{"formula": "tetragonal intermetallic ZrTa4Nb5", "sg": "P4/mmm, No. 123", "xc": "r2SCAN meta-GGA", "remark": "metallic, and in good metals electrons carry most of the heat", "B/G ratio": 3.94, "vl [km/s]": 4.43, "transverse elastic wave velocity vt [km/s]": 1.93, "Debye velocity [km/s]": 2.18, "θ_Debye [K]": 245, "minimum lattice thermal conductivity [W/mK]": 0.66}
{"formula": "rhombohedral intermetallic Ta3V3Rh2", "sg": "R32, No. 155", "xc": "r2SCAN meta-GGA", "remark": "metallic, and in good metals electrons carry most of the heat", "B/G ratio": 2.07, "vl [km/s]": 5.58, "transverse elastic wave velocity vt [km/s]": 3.02, "Debye velocity [km/s]": 3.37, "θ_Debye [K]": 405, "minimum lattice thermal conductivity [W/mK]": 1.1}
{"formula": "monoclinic ordered La3SbTe0.5Se1.5", "sg": "C2/m, No. 12", "xc": "r2SCAN+rVV10", "remark": "metallic, and in good metals electrons carry most of the heat", "B/G ratio": 1.86, "vl [km/s]": 4.22, "transverse elastic wave velocity vt [km/s]": 2.36, "Debye velocity [km/s]": 2.63, "θ_Debye [K]": 248, "minimum lattice thermal conductivity [W/mK]": 0.50}
{"formula": "orthorhombic intermetallic NbRu6Ga5", "sg": "Cmmm, No. 65", "xc": "r2SCAN meta-GGA", "remark": "metallic, and in good metals electrons carry most of the heat", "B/G ratio": 2.20, "vl [km/s]": 5.99, "transverse elastic wave velocity vt [km/s]": 3.18, "Debye velocity [km/s]": 3.56, "θ_Debye [K]": 441, "minimum lattice thermal conductivity [W/mK]": 1.2}